formula	space group	method	result
Ba5Cr5O14	P-3m1	r²SCAN	volume of the conventional unit cell (Z = 1) 340.3 Å³; volume per atom 14.18 Å³
Co2NbRu3	P-6m2	SevenNet-0 (machine-learned potential)	volume of the conventional unit cell 83.22 Å³; number of formula units Z 1
GeO2Zn	P4mm	r²SCAN+rVV10	volume of the conventional unit cell 173.3 Å³; number of atoms in the cell 12
Co6LaNi4Y	P6/mmm	r²SCAN	cell volume V 168.2 Å³; number of atoms in the cell 12; volume per atom 14.02 Å³